compound & space group & theory & result \\
\hline
MnPt2Cu & P4/mmm & r²SCAN & cell volume 56.24 Å³; number of formula units Z 1; volume per atom 14.06 Å³ \\
GaBi & P4/nmm & PBEsol & cell volume (4 atoms) 102.8 Å³ \\
YZnAsO & P4/nmm & r²SCAN+rVV10 & cell volume 135.8 Å³; number of formula units Z 2 \\
Sr8Ca15CrSb16 & Cm & HSEsol & cell volume (80 atoms) 2799 Å³ \\
Sn4Si3 & R3m & GFN1-xTB (tight binding) & cell volume (hexagonal axes) 1193 Å³; number of formula units Z 6; volume per atom 28.41 Å³ \\
Mg4GeTe5 & I-4 & r²SCAN+rVV10 & cell volume (20 atoms) 684.2 Å³ \\
Rb4IBr3F4 & Amm2 & SevenNet-l3i5 (machine-learned potential) & cell volume 699.4 Å³; number of atoms in the cell 24 \\
L12 PdCu3 & Pm-3m & MEAM (force field) & cell volume (Z = 1) 48.19 Å³; volume per atom 12.05 Å³ \\
SrAu11Ga & C2/m & r²SCAN & cell volume 498.4 Å³; number of formula units Z 2 \\
Ni3Cd2Sn & P6/mmm & r²SCAN & cell volume (Z = 1) 100.9 Å³ \\
Hf2WO6 & C2/m & r²SCAN+U+rVV10 & cell volume (Z = 2) 214.2 Å³; volume per atom 11.90 Å³ \\
Pb2OFBr & Cmme & HSEsol & cell volume (20 atoms) 424.7 Å³ \\
Hf2Nb3N5 & I4/mmm & LDA & cell volume 214.6 Å³; number of formula units Z 2 \\
Al5P3AsSb & R3m & LDA & cell volume (hexagonal axes) 659.4 Å³; number of formula units Z 3 \\
Ta4RhAl & I422 & MACE-MPA-0 (machine-learned potential) & cell volume (12 atoms) 207.6 Å³; volume per atom 17.30 Å³ \\
Ga3P2As & P3m1 & LDA & cell volume (6 atoms) 122.5 Å³ \\
NiP & Cmc21 & r²SCAN & cell volume (Z = 12) 294.0 Å³ \\
ordered Hf0.25Zr0.75O2 & Pmm2 & SevenNet-l3i5 (machine-learned potential) & cell volume 139.6 Å³; number of atoms in the cell 12; volume per atom 11.63 Å³ \\
SnC & P3m1 & PBEsol & cell volume (6 atoms) 95.93 Å³ \\
C16H18ClNO & P-1 & r²SCAN+rVV10 & cell volume 655.6 Å³; number of formula units Z 2 \\
Ta3Ga & Cmcm & r²SCAN & cell volume 278.6 Å³; number of atoms in the cell 16; volume per atom 17.41 Å³ \\
NaAu3TiS4 & P-43m & PBEsol & cell volume 203.8 Å³; number of formula units Z 1 \\
V5S4 & I4/m & r²SCAN & cell volume (Z = 2) 266.8 Å³ \\
CaAuZn2Ge & I4mm & AM05 & cell volume 189.4 Å³; number of atoms in the cell 10 \\